Calculated properties

## tetragonal Bi4Ti3O12, 7.5 GPa
hybrid DFT (HSE06) results
theoretical bandgap: 3.32 eV
measured: Bi4Ti3O12 (phase not stated) at ambient pressure: band gap = 3.1 eV

## CsLa2PS2 in P63/mmc, no. 194
r²SCAN+rVV10 results
enthalpy of formation: -2.07 eV atom⁻¹

## KAl11O16F2 in R-3m
DFT (r2SCAN) results
mass per unit volume: 3.26 g/cm^3
atomization energy per atom: 6.21 eV atom⁻¹

## La8Ag2Zn in C2/m, no. 12
DFT (r2SCAN) results
reflectance at 450 nm: 64 %
reflectance at 550 nm: 68 %
reflectance at 633 nm: 69 %
reflectance at 650 nm: 68 %

## Au5Zn in Cmmm, no. 65
DFT (r2SCAN) results
bare plasma frequency ωpl: 7.62 eV
rms band velocity at the Fermi level: 11.4 ×10⁵ m/s
ρ0λ product: 10.1 ×10⁻¹⁶ Ω m²
lowest free-carrier plasma energy: 7.31 eV
ħω_p (max): 8.18 eV
electrical resistivity times electron mean free path (ρ·λ) for transport along the best axis: 9.11 ×10⁻¹⁶ Ω m²

## Y3ZnGa3Sn2 in P-62m
DFT (r2SCAN) results
density of states at the Fermi level: 0.37 per eV per atom

## La3Pd2Si2N3(100) surface in I4/mmm, no. 139, film 7.7 angstroms in thickness
hybrid DFT (HSE06) results
electronic DOS in a window of about ±0.2 eV centered on the Fermi energy: 0.389 states/eV per atom

## Ca5(BO3)3F in Cm, Si on B's site, site 4b at 0.42 0.3 0.05, in the growth that favours it most
r²SCAN with HSE06 band edges results
ΔEf(q = +1) with the Fermi energy at the VBM: -2.78 eV
ΔEf(q = 0) with the Fermi energy at the VBM: 2.33 eV
ΔEf(q = -1) with the Fermi energy at the VBM: 6.70 eV

## Gd3Bi2O8 in Cm, no. 8
hybrid DFT (HSE06) results
theoretical bandgap: 0.69 eV

## Mn4FeSiB2 in I4/mcm, no. 140
DFT (r2SCAN) results
bulk modulus B0: 182 GPa

## Ta5Nb4Fe in P4/mmm, no. 123
DFT (r2SCAN) results
n(Ta 5d) per atom summed over filled states: 4.0
centre of gravity of the occupied Ta 5d states with respect to the Fermi energy: -1.82 eV
n(Nb 4d) per atom summed over filled states: 4.3
centre of gravity of the occupied Nb 4d states with respect to the Fermi energy: -1.76 eV
n(Fe 3d) per atom summed over filled states: 6.8
centre of gravity of the occupied Fe 3d states with respect to the Fermi energy: -2.11 eV

## ordered Hf1.5Zr0.5Mn in P4/mmm, no. 123
DFT (r2SCAN) results
EFG Vzz (Zr): -4.96 ×10²¹ V/m²
zirconium electric field gradient (EFG) asymmetry parameter: 0.00
magnitude of CQ(Zr): 21.1 MHz
position of the highest-frequency peak in the zirconium NQR spectrum: 6.33 MHz
EFG Vzz (Mn): -1.54 ×10²¹ V/m²
manganese electric field gradient (EFG) asymmetry parameter: 0.00

## Zr6CoSn2 in P-62m, no. 189
DFT (r2SCAN) results
bare plasma frequency ωpl: 3.78 eV
rms band velocity at the Fermi level: 3.62 ×10⁵ m/s
ρ0λ product: 13.2 ×10⁻¹⁶ Ω m²
lowest free-carrier plasma energy: 2.06 eV
ħω_p (max): 5.86 eV
electrical resistivity times electron mean free path (ρ·λ) for transport along the best axis: 5.80 ×10⁻¹⁶ Ω m²

## Mn3Rh4Ge in I4/mmm, no. 139
DFT (r2SCAN) results
Mn 3d PDOS at EF (states/eV/Mn atom): 0.50
Rh 4d PDOS at EF (states/eV/Rh atom): 0.53
Ge 4s PDOS at EF (states/eV/Ge atom): 0.024
Ge 4p PDOS at EF (states/eV/Ge atom): 0.12

## HfNF in R-3m, no. 166
sX-LDA results
theoretical bandgap: 3.10 eV

## C20H20Cl4CuN14 in P-1, no. 2
r²SCAN+rVV10 results
hole mass along the a-axis: 6.3 m_0

## MnInZrF7 in Cmcm, no. 63
r²SCAN+U results
electron DOS effective mass: 1.9 m_0
effective density of states for electrons at T = 300 K: 6.5e+19 per cm³
gap to the next-higher conduction band in the same spin channel: 0.19 eV
effective hole mass: 10 m_0
valence-band density-of-states effective mass: 7.5 m_0
effective density of states for holes at T = 300 K: 5.1e+20 per cm³

## TlZr2(PO4)3 in R-3c, no. 167
DFT (r2SCAN) results
enthalpy of formation: -2.84 eV atom⁻¹

## Y2ScGa6 in P6/mmm, no. 191
DFT (r2SCAN) results
Y 4d PDOS at EF (states/eV/Y atom): 0.68
Sc 3d PDOS at EF (states/eV/Sc atom): 0.88
Ga 4s PDOS at EF (states/eV/Ga atom): 0.013
Ga 4p PDOS at EF (states/eV/Ga atom): 0.17

## P41212 TeO2(101) on top of P-4m2 HgCdTe2(001) [zincblende (100)]
r²SCAN+rVV10 with HSE06 band edges results
barrier height for holes going from TeO2 to HgCdTe2: -1.86 eV
barrier height for electrons going from HgCdTe2 to TeO2: 1.83 eV

## hexagonal Pd2Ge in P-62m, no. 189
HSE06 + spin-orbit coupling results
thermopower of the undoped material at 300 K assuming DOS-proportional scattering: -3 μV K⁻¹
thermopower of the undoped material at 600 K assuming DOS-proportional scattering: -5 μV K⁻¹
thermopower of the undoped material at 900 K assuming DOS-proportional scattering: -8 μV K⁻¹

## FeRu2(CO)6Cl6·2H2O in P21/c, no. 14
r²SCAN+U+rVV10 results
theoretical bandgap: 2.73 eV

## La2Mg4NiAu in Amm2, no. 38
DFT (r2SCAN) results
ε2^inter(3 eV): 8.9
ε2^inter(5 eV): 4.4

## Hf4CuGe in I422, no. 97
DFT (r2SCAN) results
remark: metallic, and in good metals electrons carry most of the heat
K/μ: 2.82
longitudinal sound velocity vL: 3.96 km/s
transverse elastic wave velocity vt: 1.94 km/s
mean sound velocity vm: 2.18 km/s
Debye characteristic temperature: 244 K
lower limit of lattice thermal conductivity: 0.62 W/m-K

## Ba2ZnH6 in P-3m1, no. 164
PBEsol+D3(BJ) results
lowest q = 0 optical phonon frequency ν_opt (minus sign if imaginary): 105.7 cm^-1
one-third of the trace of the high-frequency dielectric tensor: 6.420
n∞ (orientational average): 2.534
optical anisotropy Δn (ne − no): -0.065

## C12H8N2O6S in P21, no. 4
r²SCAN+rVV10 results
enthalpy of formation: -0.13 eV atom⁻¹

## WMoRuRh in P4mm, no. 99, superlattice period 3 + 3
TM results
remark: doubtful: it includes the strain energy of another functional's geometry
enthalpy of formation: -0.05 eV atom⁻¹

## CuAu-I Ga0.5Al0.5As, Si_Ga, at the defect's most favorable μ limit
r²SCAN with HSE06 band edges results
defect formation enthalpy with the Fermi energy at midgap: 0.39 eV

## C54 RuAl2, under biaxial strain of +0.5% in the (100) plane
DFT (r2SCAN) results
remark: without LO-TO splitting
highest-frequency Γ mode without LO–TO splitting: 472 cm^-1

## Sr2TiRuO6 in I4/m, no. 87
DFT (r2SCAN) results
remark: may be too low, without LO-TO splitting
max. phonon frequency: 805 cm^-1

## SrMgTiPt2 in I-4m2, no. 119
SevenNet-l3i5 (machine-learned potential) results
atomic volume: 21.5 Å^3/atom

## Cr2AlC MAX phase
r²SCANh results
Cr spin moment: 1.74 μ_B
C spin moment: 0.16 μ_B